DFT results

We ran DFT (r2SCAN) on In3Al2N3As2 in R3m (at 1.5 GPa) and found that its minimum optical phonon frequency ω_min at the Γ point (imaginary modes negative) is 29.07 1/cm.
When trigonal La7Ti4OsO21 in P-3c1 is calculated with r2SCAN+U, the modulus of rigidity (G) is 68 GPa and the tensile modulus is 177 GPa.
When CeCd(PO4)2 in I-4m2 is calculated with r2SCAN shifted to the HSE06 gap, the refractive index extrapolated to infinite wavelength is 1.95, the electronic part of the relative permittivity (ε_el) is 3.80, the index of refraction n for 589 nm light is 2.06, the long-wavelength refractive-index anisotropy is 0.134, the Δn at 589 nm is 0.161 and the Abbe number is 8.7.
When tetragonal ZrCuGeAs in P4/nmm is calculated with DFT (r2SCAN), the calculated density is 7.54 g/cm^3, the energy above the lowest-energy combination of other phases is 2 meV per atom, the cohesive energy per atom is 4.75 eV/atom and the density of states at the Fermi energy is 0.14 per eV per atom.
When a (100) slab of monoclinic ordered Ge0.3125Si0.6875 in Cm (outermost layer Ge2Si2, subsurface GeSi3 and GeSi3, from the bulk band edges) is calculated with DFT (r2SCAN), the surface electron affinity χ is 4.16 eV.
We ran DFT (r2SCAN) on Ga5P3Se3 in Pmm2 and found that its electronic part of the relative permittivity (ε_el) is 8.18, its ionic dielectric constant is 2.77, its real part of the refractive index is 2.86, its refractive index anisotropy (Δn) is 0.008, its sub-gap reflectivity R is 0.232 and its electronic dipole polarizability is 41.5 Å³ per formula unit.
We ran r2SCAN+rVV10 with HSE06 band edges on a vacancy on the Pt sublattice in monoclinic PtP2S6 in C2 (remark: further charges may be stable) and found that its zero-phonon line (ZPL) for hole capture at q = -2 is 1.26 eV, its reorganisation energy λ for hole capture by a centre of charge -2 is 0.09 eV, its emission peak energy for radiative hole capture in charge state -2 is 1.17 eV and its free-to-bound emission linewidth at 300 K (hole capture in charge state -2) is 0.16 eV.
We ran DFT (r2SCAN) on BaPd2Ga3 in Cmcm (remark: metallic, and in good metals electrons carry most of the heat) and found that its B/G is 2.53, its longitudinal sound velocity v_L is 4.10 km/s, its speed of sound (transverse waves) is 2.09 km/s, its average speed of sound is 2.34 km/s, its θ_Debye is 256 K and its κ_L,min is 0.62 W/mK.
When C in Fd-3m (+4.5% shear strain between [110] and [001]) is calculated with DFT (r2SCAN), the minimum optical phonon frequency ω_min at the Γ point (imaginary modes negative) is 1261 1/cm, the lattice thermal conductivity (κ_xx + κ_yy + κ_zz)/3 at 300 K is 2225 W/mK and the directionally averaged lattice thermal conductivity at 300 K without isotope scattering is 3161 W/mK. In the lab, unstrained C (diamond, Fd-3m) shows a thermal conductivity of 2000 W/(m K).
We ran DFT (r2SCAN) on monoclinic Sc2Co in C2/m and found that its Sc 3d contribution to N(E_F) in states per eV per Sc atom is 0.61 and its Co 3d contribution to N(E_F) in states per eV per Co atom is 0.21.
We ran hybrid DFT (HSE06) on orthorhombic MgMnGeO4 in Pnma and found that its magnitude of the largest Mn magnetic moment within atomic spheres is 4.25 Bohr magnetons.
When tetragonal SrCu2O2 in I4_1/amd is calculated with PET-OMAD-S (machine-learned potential), the volume per atom is 14.2 Å³/atom.